* tetragonal CdPt2Sc (space group #123): PET-MAD-S 1.6 (machine-learned potential) volume of the unit cell 68.76 Å³, number of formula units Z 1
* RhRu2Al3 (space group P-3m1): DFT (LDA) volume of the unit cell 77.42 Å³, number of atoms in the cell 6
* tetragonal Cr2V (space group #139): PET-OMat-S (machine-learned potential) conventional cell volume (6 atoms) 72.37 Å³
* orthorhombic NbO4V (space group #65): DFT-r2SCAN conventional cell volume 132.4 Å³, number of formula units Z 2
* cubic BiBr6Cs2Tl (space group #225): SevenNet-l3i5+D3(BJ) (machine-learned potential) volume of the unit cell (40 atoms) 1682 Å³
* orthorhombic S (space group #67): r2SCAN+D3(BJ)+SOC unit cell volume (8 atoms) 193.8 Å³
* orthorhombic AuCa2N (space group #63): r2SCAN+D4 unit-cell volume 311.1 Å³, number of formula units Z 4, volume per atom 19.45 Å³
* orthorhombic Li2O4Te (space group #60): r2SCAN+rVV10 unit cell volume (28 atoms) 283.9 Å³
* monoclinic I2Pb3S2 (space group #12): r2SCAN+SOC cell volume (14 atoms) 500.9 Å³, volume per atom 35.78 Å³
* ZnZr4In5 (space group P4/mmm): MACE-MPA-0 (machine-learned potential) (remark: doubtful: it relaxed to a cell whose proportions differ from the given one's by over 8%) volume of the unit cell 217.1 Å³, number of formula units Z 1
* tetragonal C3NTi4V4 (space group #107): DFT-PBEsol unit cell volume 268.8 Å³, number of atoms in the cell 24, volume per atom 11.20 Å³
* hexagonal SnZr2 (space group #194): PET-OMat-S (machine-learned potential) unit cell volume (6 atoms) 134.0 Å³
* YScZnIn (space group P-43m): PET-MAD-S 1.6 (machine-learned potential) unit cell volume (16 atoms) 360.3 Å³, volume per atom 22.52 Å³
* orthorhombic Ag2SrTe2 (space group #69): DFT-PBEsol unit cell volume 528.9 Å³, number of formula units Z 4
* Ca2In6Cd (space group P-3m1): DFT-PBEsol cell volume V 232.4 Å³, number of formula units Z 1
* IrPd3Si4 (space group P4mm): DFT-PBE unit cell volume 114.5 Å³, number of atoms in the cell 8
* rhombohedral SeSr (space group #160): DFT-r2SCAN unit cell volume (hexagonal axes) 374.5 Å³, number of formula units Z 6, volume per atom 31.21 Å³
* tetragonal ordered Ba0.5Ca0.5Te (space group #123): DFT-r2SCAN unit cell volume (4 atoms) 155.6 Å³
* δ-Ni3Ta: EAM (force field) cell volume V 95.46 Å³, number of formula units Z 2, volume per atom 11.93 Å³
* CeCr2B6 (space group Immm): DFT-r2SCAN unit cell volume 165.6 Å³, number of atoms in the cell 18
* TiIr (space group P4/mmm): DFT-PBEsol unit cell volume (2 atoms) 29.17 Å³
* orthorhombic InKS (space group #63): HISS volume of the conventional unit cell (12 atoms) 353.0 Å³, volume per atom 29.42 Å³
* dhcp La (space group P63/mmc): DFT-r2SCAN conventional cell volume (4 atoms) 149.3 Å³
* tetragonal Co2MnNi9 (space group #123): DFT-r2SCAN conventional cell volume (12 atoms) 129.7 Å³
* cubic AlCo2Mo (space group #225): PW91 (remark: doubtful) conventional cell volume (Z = 4) 205.4 Å³, volume per atom 12.84 Å³
* orthorhombic BeCd2Se4Zn (space group #25): DFT-PBEsol unit cell volume (Z = 1) 188.5 Å³, volume per atom 23.57 Å³
* monoclinic BaFe3O6 (space group #12): DFT-r2SCAN unit cell volume (20 atoms) 287.8 Å³
* orthorhombic B2PSb (space group #26): DFT-HSE06 unit-cell volume 115.4 Å³, number of atoms in the cell 8
* tetragonal GeLiPdSc (space group #93): DFT-r2SCAN cell volume (16 atoms) 261.8 Å³
* monoclinic Nb2PtTe6 (space group #12): r2SCAN+rVV10 unit cell volume 491.5 Å³, number of formula units Z 2
* trigonal Au2In2Sb (space group #164): DFT-PBEsol cell volume 117.5 Å³, number of atoms in the cell 5
* monoclinic Sc2Si4Tc3 (space group #14): DFT-r2SCAN cell volume V 268.4 Å³, number of atoms in the cell 18